orthorhombic Hf3Cr2FeAu3Si6 (F222)
functional: DFT (PBEsol)
unit-cell volume: 922.8 Å³
number of formula units Z: 4
volume per atom: 15.38 Å³

tetragonal Cu2InAlS4 (I-4)
functional: r2SCANh
unit-cell volume: 316.0 Å³
number of formula units Z: 2
volume per atom: 19.75 Å³

orthorhombic MnCoBi3 (Cmmm)
functional: rev-vdW-DF2
unit-cell volume: 469.8 Å³
number of formula units Z: 4

In3AlP3Sb (Amm2)
functional: DFT (PBE)
unit-cell volume: 435.7 Å³
number of atoms in the cell: 16

Ba2TiTaO6 (P4/mmm)
functional: DFT (PBEsol)
unit-cell volume (10 atoms): 131.3 Å³

RhNiSi4 (C2/m)
functional: MACE-MPA-0 (machine-learned potential)
unit-cell volume (Z = 2): 173.9 Å³
volume per atom: 14.50 Å³

NbW (P4/nmm)
functional: vdW-DF3-opt2
unit-cell volume: 66.79 Å³
number of atoms in the cell: 4
volume per atom: 16.70 Å³

tetragonal AgAlGeTe4 (I-4)
functional: r2SCAN+rVV10
unit-cell volume: 432.9 Å³
number of formula units Z: 2
volume per atom: 30.92 Å³

tetragonal Pt8Cd (I4/mmm)
functional: PET-MAD-S 1.6 (machine-learned potential)
unit-cell volume: 282.4 Å³
number of formula units Z: 2

cubic Cr7Ge (Pm-3)
functional: DFT (r2SCAN)
unit-cell volume: 93.22 Å³
number of atoms in the cell: 8

cubic InAs (indium monoarsenide) (Pm-3m)
functional: DFT (PBE)
unit-cell volume: 45.80 Å³
number of atoms in the cell: 2
volume per atom: 22.90 Å³

tetragonal Hf2ZrRu5B2 (P4/mbm)
functional: DFT (r2SCAN)
unit-cell volume: 279.2 Å³
number of formula units Z: 2
volume per atom: 13.96 Å³

tetragonal GeTiO4 (P-4m2)
functional: rigid-ion Morse (force field)
remark: doubtful: it relaxed to a cell whose proportions differ from the given one's by over 8%
unit-cell volume: 66.29 Å³
number of atoms in the cell: 6
volume per atom: 11.05 Å³

monoclinic CrPtNi3 (C2/m)
functional: DFT (r2SCAN)
unit-cell volume (Z = 4): 231.8 Å³

tetragonal Ga2AlP3 (I-4m2)
functional: DFT (PBE)
unit-cell volume (Z = 2): 250.2 Å³

tetragonal Cu3Hg2Ga3Ge4Te16 (P-4)
functional: hybrid DFT (HSE06)
unit-cell volume (Z = 1): 885.1 Å³

BaPdCd (P63/mmc)
functional: DFT (r2SCAN)
unit-cell volume (Z = 2): 176.0 Å³

Y2Rh6Al3B (P-6m2)
functional: DFT (PBEsol)
unit-cell volume (Z = 1): 187.9 Å³

orthorhombic Sr2SnSe3 (Imm2)
functional: r2SCAN+rVV10
unit-cell volume: 356.9 Å³
number of formula units Z: 2

CoPtAgCu (Pmm2)
functional: DFT-LDA
unit-cell volume (4 atoms): 52.57 Å³

cubic Ag3Pb (Pm-3m)
functional: PET-OMAD-S (machine-learned potential)
unit-cell volume: 77.25 Å³
number of formula units Z: 1
volume per atom: 19.31 Å³

rhombohedral MgCN2 (magnesium carbodiimide) (R-3m)
functional: r2SCAN+rVV10
unit-cell volume (hexagonal axes): 85.93 Å³
number of atoms in the cell: 12

rhombohedral Ba2AsI (R-3m)
functional: PET-OMAD-S (machine-learned potential)
unit-cell volume (hexagonal axes, 12 atoms): 485.3 Å³

monoclinic SnSi2O6 (C2)
functional: rigid-ion Morse (force field)
unit-cell volume (18 atoms): 266.9 Å³